First-principles data

According to DFT (r2SCAN), a random solid solution of Co$_{0.5}$Rh$_{0.5}$Al [Pm$\bar{3}$m] has a mixing enthalpy ΔH$_{mix}$ of 19.8 meV atom⁻¹, an interaction parameter of mixing Ω$_{mix}$ of 0.159 eV per shared site, a mass per unit volume of 7.22 g/cc and an excess volume over the linear Vegard interpolation between end members of 1.2 %.